Within r2SCAN, Nb₈Co₂RhSb₄ (I4̄2m, #121) is found to have an E above hull of 76 meV per atom, an atomisation energy per atom of 5.42 eV/atom, a DOS at the Fermi level of 0.71 per eV per atom, a bare linear specific-heat coefficient γb of 25.0 mJ/(mol K²), a mass density of 8.92 g/cm3 and a formation energy with SOC of -0.313 eV/atom.

TaNbMo₃ (C2/m, #12) was studied in r2SCAN, where its E above hull equals 59 meV per atom, its atomisation energy per atom equals 6.36 eV/atom, its DOS at the Fermi level equals 0.50 per eV per atom, its bare linear specific-heat coefficient γb equals 5.85 mJ/(mol K²), its mass density equals 11.35 g/cm3 and its formation energy with SOC equals -0.108 eV/atom.

Sc4BiAs2 (Cmcm) was studied in r2SCAN, where its E above hull equals 42 meV per atom, its atomisation energy per atom equals 4.61 eV/atom, its DOS at the Fermi level equals 0.60 per eV per atom, its bare linear specific-heat coefficient γb equals 9.94 mJ/(mol K²), its mass density equals 5.53 g/cm3 and its formation energy with SOC equals -1.154 eV/atom.

Within r2SCAN+rVV10, manganese ditelluride (MnTe₂) (R3̄m, #166) is found to have an E above hull of 12 meV per atom, an atomisation energy per atom of 3.22 eV/atom, a DOS at the Fermi level of 0.45 per eV per atom, a bare linear specific-heat coefficient γb of 3.15 mJ/(mol K²), a mass density of 6.38 g/cm3 and a formation energy with SOC of -0.402 eV/atom. When MnTe2 (Pa-3) is measured, the density is 6.15 g/cm³ (from lattice constant) and the formation enthalpy is -30 kcal/mol (298 K).

La₂Au₃In₅ (Cmc2₁, #36) was studied in r2SCAN, where its E above hull equals 0.0 meV per atom, its atomisation energy per atom equals 3.69 eV/atom, its DOS at the Fermi level equals 0.42 per eV per atom, its bare linear specific-heat coefficient γb equals 9.9 mJ/(mol K²), its mass density equals 9.98 g/cm3 and its formation energy with SOC equals -0.695 eV/atom.

Within r2SCAN, YbNi₄B (P6/mmm, #191) is found to have an E above hull of 0.0 meV per atom, an atomisation energy per atom of 4.86 eV/atom, a DOS at the Fermi level of 1.06 per eV per atom, a bare linear specific-heat coefficient γb of 15.00 mJ/(mol K²) and a mass density of 9.65 g/cm3.

Within r2SCAN, MgPt₄ZnGa₂ (R3̄m, #166) is found to have an E above hull of 86 meV per atom, an atomisation energy per atom of 4.61 eV/atom, a DOS at the Fermi level of 0.41 per eV per atom, a bare linear specific-heat coefficient γb of 7.68 mJ/(mol K²), a mass density of 14.21 g/cm3 and a formation energy with SOC of -0.622 eV/atom.

Within r2SCAN, Ta₁₄NbRu (Cmmm, #65) is found to have an E above hull of 18 meV per atom, an atomisation energy per atom of 7.84 eV/atom, a DOS at the Fermi level of 1.04 per eV per atom, a bare linear specific-heat coefficient γb of 39.4 mJ/(mol K²), a mass density of 16 g/cm3 and a formation energy with SOC of -0.081 eV/atom.

MgCuAgZn (F4̄3m, #216) was studied in r2SCAN, where its E above hull equals 84 meV per atom, its atomisation energy per atom equals 2.57 eV/atom, its DOS at the Fermi level equals 0.26 per eV per atom, its bare linear specific-heat coefficient γb equals 2.44 mJ/(mol K²) and its mass density equals 7.17 g/cm3.

Pd₄PtZn₃ (Pmmm, #47) was studied in r2SCAN, where its E above hull equals 53 meV per atom, its atomisation energy per atom equals 3.78 eV/atom, its DOS at the Fermi level equals 0.30 per eV per atom, its bare linear specific-heat coefficient γb equals 5.76 mJ/(mol K²), its mass density equals 11.8 g/cm3 and its formation energy with SOC equals -0.457 eV/atom.

HfCoRhSn (F4̄3m, #216) was studied in r2SCAN, where its E above hull equals 4 meV per atom, its atomisation energy per atom equals 5.57 eV/atom, its DOS at the Fermi level equals 0.15 per eV per atom, its bare linear specific-heat coefficient γb equals 1.44 mJ/(mol K²), its mass density equals 11.77 g/cm3 and its formation energy with SOC equals -0.617 eV/atom.

Within r2SCAN, FeNi4Ga (C2/m) is found to have an E above hull of 81 meV per atom, an atomisation energy per atom of 4.50 eV/atom, a DOS at the Fermi level of 0.67 per eV per atom, a bare linear specific-heat coefficient γb of 9.42 mJ/(mol K²) and a mass density of 8.91 g/cm3.

Co₅Pt (Amm2, #38) was studied in r2SCAN, where its E above hull equals 66 meV per atom, its atomisation energy per atom equals 4.90 eV/atom, its DOS at the Fermi level equals 0.79 per eV per atom, its bare linear specific-heat coefficient γb equals 11.22 mJ/(mol K²), its mass density equals 11.67 g/cm3 and its formation energy with SOC equals -0.011 eV/atom.

Within r2SCAN, Ba3YIn4 (P4/mmm) is found to have an E above hull of 56 meV per atom, an atomisation energy per atom of 3.01 eV/atom, a DOS at the Fermi level of 0.61 per eV per atom, a bare linear specific-heat coefficient γb of 11.52 mJ/(mol K²) and a mass density of 5.66 g/cm3.

Sr₂PdAuN (P4/mmm, #123) was studied in r2SCAN, where its E above hull equals 55 meV per atom, its atomisation energy per atom equals 3.85 eV/atom, its DOS at the Fermi level equals 0.41 per eV per atom, its bare linear specific-heat coefficient γb equals 4.80 mJ/(mol K²), its mass density equals 7.38 g/cm3 and its formation energy with SOC equals -0.659 eV/atom.

RbPtTeO₆ (P312, #149) was studied in r2SCAN, where its E above hull equals 40 meV per atom, its atomisation energy per atom equals 3.89 eV/atom, its DOS at the Fermi level equals 0.11 per eV per atom, its bare linear specific-heat coefficient γb equals 2.25 mJ/(mol K²), its mass density equals 5.55 g/cm3 and its formation energy with SOC equals -1.039 eV/atom.

LaPdSb (P6₃mc, #186) was studied in r2SCAN+rVV10, where its E above hull equals 0.0 meV per atom, its atomisation energy per atom equals 5.09 eV/atom, its DOS at the Fermi level equals 0.13 per eV per atom, its bare linear specific-heat coefficient γb equals 0.90 mJ/(mol K²), its mass density equals 8.09 g/cm3 and its formation energy with SOC equals -1.263 eV/atom.

Within r2SCAN, Ta₃Pd₂Pt₂ (Cmmm, #65) is found to have an E above hull of 99 meV per atom, an atomisation energy per atom of 6.71 eV/atom, a DOS at the Fermi level of 0.54 per eV per atom, a bare linear specific-heat coefficient γb of 8.89 mJ/(mol K²), a mass density of 17.01 g/cm3 and a formation energy with SOC of -0.500 eV/atom.

Within r2SCAN, Mn₂Fe (C2/c, #15) is found to have an E above hull of 133 meV per atom, an atomisation energy per atom of 3.57 eV/atom, a DOS at the Fermi level of 0.61 per eV per atom, a bare linear specific-heat coefficient γb of 4.29 mJ/(mol K²) and a mass density of 7.09 g/cm3.

BaPt₂Al (R3̄m, #166) was studied in r2SCAN, where its E above hull equals 38 meV per atom, its atomisation energy per atom equals 5.21 eV/atom, its DOS at the Fermi level equals 0.37 per eV per atom, its bare linear specific-heat coefficient γb equals 3.44 mJ/(mol K²), its mass density equals 9.79 g/cm3 and its formation energy with SOC equals -0.924 eV/atom.

Within r2SCAN, Ni5RhGa2 (Pbam) is found to have an E above hull of 47 meV per atom, an atomisation energy per atom of 4.57 eV/atom, a DOS at the Fermi level of 0.59 per eV per atom, a bare linear specific-heat coefficient γb of 11.04 mJ/(mol K²) and a mass density of 9.56 g/cm3.

Within r2SCAN, Sr₂Pd₃In (R3̄m, #166) is found to have an E above hull of 20 meV per atom, an atomisation energy per atom of 3.73 eV/atom, a DOS at the Fermi level of 0.43 per eV per atom, a bare linear specific-heat coefficient γb of 6.12 mJ/(mol K²) and a mass density of 7.69 g/cm3.

Zr5TiN6 (C2/m) was studied in r2SCAN, where its E above hull equals 44 meV per atom, its atomisation energy per atom equals 7.06 eV/atom, its DOS at the Fermi level equals 0.36 per eV per atom, its bare linear specific-heat coefficient γb equals 10.1 mJ/(mol K²) and its mass density equals 6.97 g/cm3.

Within r2SCAN, ScCo4Ru (F-43m) is found to have an E above hull of 42 meV per atom, an atomisation energy per atom of 5.02 eV/atom, a DOS at the Fermi level of 0.58 per eV per atom, a bare linear specific-heat coefficient γb of 8.22 mJ/(mol K²) and a mass density of 8.26 g/cm3.

HoPdTl (P6̄2m, #189) was studied in r2SCAN (remark: 4f levels left out), where its E above hull equals 0.0 meV per atom, its DOS at the Fermi level equals 0.75 per eV per atom, its bare linear specific-heat coefficient γb equals 5.28 mJ/(mol K²), its mass density equals 12.12 g/cm3 and its formation energy with SOC equals -0.755 eV/atom.

MgRhPt₃ (Cmcm, #63) was studied in r2SCAN, where its E above hull equals 87 meV per atom, its atomisation energy per atom equals 5.25 eV/atom, its DOS at the Fermi level equals 0.73 per eV per atom, its bare linear specific-heat coefficient γb equals 8.55 mJ/(mol K²), its mass density equals 15.84 g/cm3 and its formation energy with SOC equals -0.399 eV/atom.

V₃Cr₂B₆ (Cmmm, #65) was studied in r2SCAN, where its E above hull equals 16 meV per atom, its atomisation energy per atom equals 5.98 eV/atom, its DOS at the Fermi level equals 0.50 per eV per atom, its bare linear specific-heat coefficient γb equals 13.1 mJ/(mol K²) and its mass density equals 5.82 g/cm3.

Within r2SCAN, VNiPd₄ (C2/m, #12) is found to have an E above hull of 63 meV per atom, an atomisation energy per atom of 4.43 eV/atom, a DOS at the Fermi level of 0.87 per eV per atom, a bare linear specific-heat coefficient γb of 12.30 mJ/(mol K²) and a mass density of 10.54 g/cm3.

Within r2SCAN, Cu3Au5 (P4/mmm) is found to have an E above hull of 0.0 meV per atom, an atomisation energy per atom of 3.65 eV/atom, a DOS at the Fermi level of 0.28 per eV per atom, a bare linear specific-heat coefficient γb of 5.36 mJ/(mol K²), a mass density of 15.94 g/cm3 and a formation energy with SOC of -0.057 eV/atom.

Ba₅Te₄I (Immm, #71) was studied in r2SCAN+rVV10, where its E above hull equals 7 meV per atom, its atomisation energy per atom equals 4.29 eV/atom, its DOS at the Fermi level equals 0.29 per eV per atom, its bare linear specific-heat coefficient γb equals 6.8 mJ/(mol K²), its mass density equals 5.14 g/cm3 and its formation energy with SOC equals -2.020 eV/atom.

CaAl2 (P63/mmc) was studied in r2SCAN, where its E above hull equals 36 meV per atom, its atomisation energy per atom equals 3.42 eV/atom, its DOS at the Fermi level equals 0.14 per eV per atom, its bare linear specific-heat coefficient γb equals 1.02 mJ/(mol K²) and its mass density equals 2.30 g/cm3. Measurements on CaAl2 (Fd-3m) find a density of 2.405 g/cm³ (X-ray density).

Within r2SCAN, BiIrS2 (R-3m) is found to have an E above hull of 39 meV per atom, an atomisation energy per atom of 4.22 eV/atom, a DOS at the Fermi level of 0.16 per eV per atom, a bare linear specific-heat coefficient γb of 1.52 mJ/(mol K²), a mass density of 8.71 g/cm3 and a formation energy with SOC of -0.388 eV/atom.